Computed values

Compound	Symmetry	Case	Method	Remark	Result
monoclinic Zn₃Mo₂O₉	P2₁/m, no. 11	N_O, site 2e at 0.34 0.25 0.74, in the growth that favours it most	r²SCAN with HSE06 band edges	-	formation energy with Fermi level at valence band top (charge +2) 1.32 eV; formation energy with Fermi level at valence band top (charge 0) 3.51 eV; formation energy with Fermi level at valence band top (charge -1) 5.14 eV
tetragonal Hg₂GeSiAs₄	I4̄, no. 82	Al_Si, in the growth that favours it most	r²SCAN+rVV10 with HSE06 band edges	-	formation energy with Fermi level at valence band top (charge +1) 1.26 eV; formation energy with Fermi level at valence band top (charge 0) 0.49 eV; formation energy with Fermi level at valence band top (charge -1) 0.54 eV
cubic Ag₃Sn₂Si₃P₆	I4̄3m, no. 217	Se_P, in the growth that favours it most	r²SCAN with HSE06 band edges	-	formation energy with Fermi level at valence band top (charge +1) 0.99 eV; formation energy with Fermi level at valence band top (charge -1) 1.76 eV
Ba2Cu2Cd2S5	C2/m	S vacancy, site 2a at 0 0 0, in the growth that favours it most	r²SCAN with HSE06 band edges	further charges may be stable	formation energy with Fermi level at valence band top (charge +2) 0.35 eV; formation energy with Fermi level at valence band top (charge +1) 1.55 eV; formation energy with Fermi level at valence band top (charge 0) 2.21 eV; formation energy with Fermi level at valence band top (charge -1) 4.35 eV; formation energy with Fermi level at valence band top (charge -2) 6.64 eV